First-principles data

Bi2YbO4Cl (P4/mmm, #123) by r²SCAN → unit-cell volume 131.7 Å³, number of atoms in the cell 8
AuCu4Ge (Imma, #74) by r²SCAN → unit cell volume 321.1 Å³, number of formula units Z 4, volume per atom 13.38 Å³
Ta4Sr3KO12 (Im-3, #204) by r²SCAN → unit cell volume (Z = 2) 519.6 Å³
Te2TiO6 (P2_1/c, #14) by MACE-MPA-0 (machine-learned potential) → cell volume 303.2 Å³, number of atoms in the cell 18
Al3InBAs5 (R3m, #160) by LDA → volume of the unit cell (hexagonal axes) 646.6 Å³, number of formula units Z 3, volume per atom 21.55 Å³
CsKPF6 (P3m1) by r²SCAN (remark: doubtful: it relaxed to a cell whose proportions differ from the given one's by over 8%) → unit-cell volume 146.6 Å³, number of atoms in the cell 9
SbNbTe4 (Cmmm, #65) by MACE-MPA-0 (machine-learned potential) (remark: doubtful: it relaxed to a cell whose proportions differ from the given one's by over 8%) → volume of the unit cell 404.4 Å³, number of atoms in the cell 12, volume per atom 33.70 Å³
AlZn3NaS5 (P2_12_12_1, #19) by r2SCAN+rVV10 → cell volume 782.0 Å³, number of atoms in the cell 40
SbS2 (C2/m) by r2SCAN+rVV10 → unit cell volume (24 atoms) 574.6 Å³
GaBNSb (Pmc2_1, #26) by PET-OMat-S (machine-learned potential) → volume of the unit cell (8 atoms) 136.0 Å³
Pt3Rh (Pm-3m, #221) by r²SCAN → unit cell volume 59.59 Å³, number of atoms in the cell 4, volume per atom 14.90 Å³
TlRb2CsCl4 (I4/mmm, #139) by r2SCAN+D3(BJ)-ATM → conventional cell volume 583.7 Å³, number of atoms in the cell 16, volume per atom 36.48 Å³
AlPt4Ti (Cmmm, #65) by HSE06 → volume of the conventional unit cell (12 atoms) 179.5 Å³
MgPbSSe (R3m, #160) by PBEsol → unit cell volume (hexagonal axes, Z = 3) 350.6 Å³, volume per atom 29.21 Å³
Al2Mn3Fe (P4/mmm, #123) by r2SCAN+rVV10 → unit cell volume 79.89 Å³, number of atoms in the cell 6
Y6AlCr2N3 (C2/m) by PBEsol (remark: not the ground state) → volume of the conventional unit cell (24 atoms) 462.3 Å³, volume per atom 19.26 Å³